| Formula | Space group | Theory | Remark | Result |
|---|---|---|---|---|
| hafnium ditelluride | No. 164 | DFT (PBE) | - | volume of the unit cell 97.95 Å³; number of atoms in the cell 3 |
| thallium scandium telluride (TlScTe2) | No. 194 | r2SCAN+rVV10 | - | volume of the unit cell (Z = 2) 248.7 Å³ |
| intermetallic Hf3TaRu4 | No. 123 | r2SCAN meta-GGA | - | volume of the unit cell (8 atoms) 132.2 Å³; volume per atom 16.53 Å³ |
| strontium lanthanum scandium nitride (Sr3LaScN4) | No. 14 | r2SCAN meta-GGA | - | volume of the unit cell (36 atoms) 699.8 Å³; volume per atom 19.44 Å³ |
| ZrTaNbMoS8 | No. 25 | SCAN+rVV10 | doubtful | volume of the unit cell 239.2 Å³; number of atoms in the cell 12 |
| intermetallic Ta7Cu6 | No. 166 | r2SCAN meta-GGA | - | volume of the unit cell (hexagonal axes, 39 atoms) 582.9 Å³; volume per atom 14.95 Å³ |
| scandium gallium nitride (Sc5GaN6) | No. 12 | DFT (PBE) | - | volume of the unit cell (24 atoms) 270.8 Å³; volume per atom 11.28 Å³ |
| NaLi4Sc6Cr3O6(CO3)10 | No. 1 | r2SCAN meta-GGA | - | volume of the unit cell (60 atoms) 617.4 Å³ |
| LiAgGe2Te3 | No. 160 | r2SCAN+rVV10 | - | volume of the unit cell (hexagonal axes) 525.4 Å³; number of formula units Z 3; volume per atom 25.02 Å³ |
| CdHg3Se2STe | No. 8 | WC | - | volume of the unit cell (16 atoms) 468.5 Å³ |
| indium vanadium oxide (InVO3) | No. 161 | DFT (PBEsol) | - | volume of the unit cell (hexagonal axes, Z = 6) 332.1 Å³ |
| TbTmS2Br2 | No. 25 | r2SCAN+rVV10 | - | volume of the unit cell (Z = 1) 171.5 Å³ |